According to HSE06 with spin–orbit coupling, hole transport in GeRuSe (Pmn2₁) has a Seebeck coefficient at 300 K (doping 1e+18 per cm³) of 590 μV/K, a Seebeck coefficient at 300 K (doping 1e+19 per cm³) of 398 μV/K, a Seebeck coefficient at 300 K (doping 1e+20 per cm³) of 232 μV/K and a Seebeck coefficient at 300 K (doping 1e+21 per cm³) of 106 μV/K.
At the MS2 level, La₆As₂PSb₃ (C2/m) (remark: doubtful: it includes the strain energy of another functional's geometry) shows an energy of mixing from La2AsSb and La2PSb in the R-3m structure of 0.928 meV/atom.
According to r2SCAN meta-GGA, Ba2Sr2Au3 (I213) (remark: metallic, and in good metals electrons carry most of the heat) has a bulk over shear modulus of 3.08, a longitudinal sound speed of 2.38 km/s, a transverse sound speed of 1.13 km/s, a mean sound speed of 1.27 km/s, a Debye temperature of 117 K and a minimum lattice thermal conductivity of 0.24 W/(m K).
At the HSE06 hybrid DFT level, Va_O-Sc_Hf in hafnium(IV) oxide (Pca2₁) shows a metastable transition level above valence band (-1/-2) of 5.58 eV, a metastable transition level below conduction band (-1/-2) of 0.50 eV, a metastable transition level above valence band (-2/-3) of 5.53 eV and a metastable transition level below conduction band (-2/-3) of 0.56 eV.
According to r2SCAN meta-GGA, PtAu2Zn (P4/mmm) has a mean interband ε2 from 800 to 2500 nm of 38.
At the r2SCAN meta-GGA level, NbVSi₂As₂ (P4mm) shows a unscreened plasma energy of free electrons of 2.04 eV, a lowest plasmon of 20.51 eV, a sunlight absorbed by an opaque piece of 50 %, a daylight through a 10 nm film of 17 %, a width of hyperbolic range of 0.00 eV and a mean interband ε2 from 800 to 2500 nm of 18.
According to r2SCAN meta-GGA, Ti migration by the interstitial mechanism in HfSiO4 (zircon-type, charge +4) (remark: r2SCAN's barrier changed by +0.55 eV from the smaller supercell to the larger, so it may not be converged in the cell's size; this method missed its lab check) has a migration barrier (along [0 0 1]) of 1.17 eV.
According to HSE06 hybrid DFT, the (100) surface of SrCuZnGe2 (P4/nmm) (8.6 Å film) has a calculated band gap of 0.00 eV.